First-principles data

TiV2PdN in #123
functional: r2SCAN
energy above hull (E_hull): 37 meV atom⁻¹
E_coh: 5.48 eV/atom
DOS(E_F): 0.39 per eV per atom
bare linear specific-heat coefficient γ_b: 4.60 mJ/(mol K²)
density: 7.00 g/cc

MoPt2 in #139
functional: r2SCAN
energy above hull (E_hull): 38 meV atom⁻¹
E_coh: 6.01 eV/atom
DOS(E_F): 0.65 per eV per atom
bare linear specific-heat coefficient γ_b: 4.59 mJ/(mol K²)
density: 17.69 g/cc
ΔH_f (incl. SOC): -0.336 eV/atom

Ni2TiTe3 in #11
functional: r2SCAN+rVV10
energy above hull (E_hull): 3 meV atom⁻¹
E_coh: 4.22 eV/atom
DOS(E_F): 0.65 per eV per atom
bare linear specific-heat coefficient γ_b: 9.12 mJ/(mol K²)
density: 6.72 g/cc
ΔH_f (incl. SOC): -0.508 eV/atom

RbTcCl6 in #166
functional: r2SCAN+rVV10
energy above hull (E_hull): 53 meV atom⁻¹
E_coh: 3.20 eV/atom
DOS(E_F): 0.32 per eV per atom
bare linear specific-heat coefficient γ_b: 6.00 mJ/(mol K²)
density: 3.15 g/cc

ScPd in #62
functional: r2SCAN
energy above hull (E_hull): 22 meV atom⁻¹
E_coh: 4.95 eV/atom
DOS(E_F): 0.57 per eV per atom
bare linear specific-heat coefficient γ_b: 2.68 mJ/(mol K²)
density: 6.80 g/cc
experiment: ScPd (CsCl type, Pm-3m): Sommerfeld coefficient 3.68 mJ/(mol K²)

Mg4Rh5Ge in #123
functional: r2SCAN
energy above hull (E_hull): 73 meV atom⁻¹
E_coh: 4.32 eV/atom
DOS(E_F): 0.33 per eV per atom
bare linear specific-heat coefficient γ_b: 7.7 mJ/(mol K²)
density: 7.84 g/cc

CaFeB4 in #65
functional: r2SCAN
energy above hull (E_hull): 51 meV atom⁻¹
E_coh: 5.60 eV/atom
DOS(E_F): 0.04 per eV per atom
bare linear specific-heat coefficient γ_b: 0.54 mJ/(mol K²)
density: 4.09 g/cc

FeCu5Al2 in #123
functional: r2SCAN
energy above hull (E_hull): 63 meV atom⁻¹
E_coh: 4.05 eV/atom
DOS(E_F): 0.34 per eV per atom
bare linear specific-heat coefficient γ_b: 6.48 mJ/(mol K²)
density: 7.29 g/cc

TaMo2 in #139
functional: r2SCAN
energy above hull (E_hull): 0.0 meV atom⁻¹
E_coh: 6.59 eV/atom
DOS(E_F): 0.37 per eV per atom
bare linear specific-heat coefficient γ_b: 2.61 mJ/(mol K²)
density: 12.64 g/cc
ΔH_f (incl. SOC): -0.187 eV/atom

Rh2PdSn2 in #127
functional: r2SCAN
energy above hull (E_hull): 95 meV atom⁻¹
E_coh: 4.68 eV/atom
DOS(E_F): 0.38 per eV per atom
bare linear specific-heat coefficient γ_b: 4.55 mJ/(mol K²)
density: 10.63 g/cc
ΔH_f (incl. SOC): -0.371 eV/atom

ScMg4Zn7 in #156
functional: r2SCAN
energy above hull (E_hull): 23 meV atom⁻¹
E_coh: 1.95 eV/atom
DOS(E_F): 0.36 per eV per atom
bare linear specific-heat coefficient γ_b: 10.3 mJ/(mol K²)
density: 4.91 g/cc

Zr6Zn6N in #227
functional: r2SCAN
energy above hull (E_hull): 5 meV atom⁻¹
E_coh: 4.28 eV/atom
DOS(E_F): 0.77 per eV per atom
bare linear specific-heat coefficient γ_b: 23.5 mJ/(mol K²)
density: 7.28 g/cc